First-principles data

| compound | space group | case | method | remark | result |
|---|---|---|---|---|---|
| Ag1 Sc1 Se2 | No. 164 | Ni_Sc | r2SCAN with HSE06 band edges | - | photoluminescence linewidth at 300 K for recombination of a valence-band hole with the defect in charge state -3 0.30 eV |
| Ca4 O19 P6 | No. 2 | V_Ca, Wyck. 2i, x/a = 0.19, y/b = 0.01, z/c = 0.63 | r2SCAN with HSE06 band edges | further charges may be stable | emission bandwidth at 300 K for electron capture by a center of charge -1 0.97 eV |